First-principles data

At the r2SCAN level, PtCu5Au4 (space group P4/mmm, #123) shows a colour CIELAB (L*) of 83, a colour CIELAB (a*) of -1, a colour CIELAB (b*) of 7 and a colour CIELAB (C*) of 7.
According to r²SCAN with spin–orbit coupling, free holes in LuIrSi (space group Pnma, #62) (remark: The undoped crystal's own electrons and holes change the coefficient by 10 μV/K or more up to 10²¹ per cm³ at 300 K, up to 10²¹ at 600 K and up to 10²¹ at 900 K, and the second set's often at heavier doping and lower temperature too. Those values, of which some even have their sign reversed, hang on the overlap, and on giving electrons and holes the same relaxation time. HSE06 gives these bands no gap) has a Seebeck coefficient at 900 K (doping 1e+18 per cm³) of -12 μV/K, a Seebeck coefficient at 900 K (doping 1e+19 per cm³) of -12 μV/K, a Seebeck coefficient at 900 K (doping 1e+20 per cm³) of -12 μV/K and a Seebeck coefficient at 900 K (doping 1e+21 per cm³) of -11 μV/K.
According to r2SCAN, YAsO3 (space group R3m) has an electrons per atom (filled shells, Y 4d) of 1.1, a band centre from the valence band top (filled shells, Y 4d) of -2.67 eV, an electrons per atom (filled shells, As 4s) of 1.3, a band centre from the valence band top (filled shells, As 4s) of -6.28 eV, an electrons per atom (filled shells, As 4p) of 1.7 and a band centre from the valence band top (filled shells, As 4p) of -3.06 eV.
According to r2SCAN, Sc2H2O2SeS (space group Pm, #6) has a lowest optical phonon at the zone centre (negative if imaginary) of 81.63 cm⁻¹, a mean electronic relative permittivity of 4.815 and a long-wavelength refractive index (mean over directions) of 2.194.
According to r²SCAN+U, Cs2KTiF6 (space group Immm) has an electron density of states mass of 9.6 m_e, an effective density of conduction states at 300 K of 7.5e+20 per cm³, a distance to the next conduction band of its spin of 0.00 eV, a distance to the conduction bottom of the other spin of 0.64 eV, a hole density of states mass of 14 m_e and an effective density of valence states at 300 K of 1.4e+21 per cm³.
According to r2SCAN, the 99Ru Mössbauer spectrum of CrRu2Ir (space group P4/mmm, #123) has an isomer shift against Ru metal (Ru) of -0.01 mm/s, a quadrupole coupling (Ru) of 0.16 mm/s, a field gradient Vzz (Ru) of 2.05 ×10²¹ V/m² and a field gradient's asymmetry (Ru) of 0.88.
According to r2SCAN, a (11-20)-oriented surface of Sc3HfPd4 (space group R-3m, #166) (6.9 Å thick layer) has a density of states within about 0.2 eV of the Fermi level of 0.614 states/eV per atom.
At the r²SCAN+rVV10 level, ZrSnCl6 (space group R-3, #148) shows a hole mass (in the ab plane) of 2.1 m_e and a hole mass (along c) of 2.5 m_e.
At the r2SCAN level, a (10-10)-oriented surface of wurtzite boron arsenide (space group P63mc, #186) (top layer BAs, then BAs, from the bulk band edges) shows a surface ionization energy of 4.65 eV.
At the r2SCAN level, AgCu2O2(SO4)2 (space group C2/m, #12) shows a spin polarisation of current of -100 %.
According to r²SCAN+rVV10, Fr2As2P (space group Fmmm, #69) has a mean Bader charge (Fr) of 0.75 e, a mean Bader charge (As) of -0.44 e and a mean Bader charge (P) of -0.62 e.
At the r²SCAN with spin–orbit coupling level, negative charge carriers (e⁻) in RbSc(SeO3)2 (space group P63mc, #186) shows a Seebeck coefficient at 300 K (doping 1e+18 per cm³) of -716 μV/K, a Seebeck coefficient at 300 K (doping 1e+19 per cm³) of -518 μV/K, a Seebeck coefficient at 300 K (doping 1e+20 per cm³) of -325 μV/K and a Seebeck coefficient at 300 K (doping 1e+21 per cm³) of -154 μV/K.
At the r2SCAN level, marcasite-type FeSe2 (space group Pnnm) (at 300 K) shows a lattice thermal conductivity within one 100 nm grain (a) of 18 W/(m K), a lattice thermal conductivity within one 100 nm grain (b) of 16 W/(m K) and a lattice thermal conductivity within one 100 nm grain (c) of 18 W/(m K).
According to r²SCAN with spin–orbit coupling, CsNaLiAs (space group P21/m, #11) has a valence spin splitting of 0.00 meV, a valence spin splitting coefficient α of 0.00 eV Å, a conduction spin splitting of 0.00 meV and a conduction spin splitting coefficient α of 0.00 eV Å.
According to LDA, SrCaIr3Rh (space group R3m, #160) (remark: doubtful: it includes the strain energy of another functional's geometry) has a formation energy of -0.32 eV/atom.
At the r2SCAN level, a (10-11)-oriented surface of Fe3Rh4Zn (space group R-3m, #166) (top layer Rh, then Fe, Rh, Fe, Rh and Fe) shows a work function of 4.15 eV.
According to r2SCAN, CdYAsSe (space group R3m, #160) has a lowest optical phonon at the zone centre (negative if imaginary) of 30.50 cm⁻¹, a mean electronic relative permittivity of 6.560 and a long-wavelength refractive index (mean over directions) of 2.561.
At the r2SCAN level, Hf4Co4Ge7 (space group I4/mmm, #139) shows a states at Fermi level with spin-orbit coupling of 0.46 per eV per atom.
At the HSE06 level, the Cu 2p3/2 core level of chalcopyrite CuAlS2 (space group I-42d) shows a binding energy from the valence band top of 929.36 eV.
According to r2SCAN, Ba2MgCu3Sn4 (space group P-4m2, #115) has a formation energy of -0.39 eV/atom.
At the LDA level, stannite-type Cu2CdGeTe4 (remark: without LO-TO splitting) shows a highest zone-center phonon frequency of 222 cm-1.
According to HSE06, Na2Au2Ba2Te3Se (space group P1, #1) (remark: doubtful: it includes the strain energy of another functional's geometry) has an energy of mixing from NaAuBaSe2 and NaAuBaTe2 in the P2/c structure of 4.727 meV/atom.
According to r2SCAN, CrAgAl2 (space group P4mm, #99) has a net magnetic moment of 0.00 μB/atom.
At the r²SCAN+rVV10 level, La3YS6 (space group R-3, #148) (absolute temperature 300 K) shows a frequency below which heat is carried in 100 nm grains (50%) of 51 cm-1 and a frequency below which heat is carried in 100 nm grains (90%) of 117 cm-1.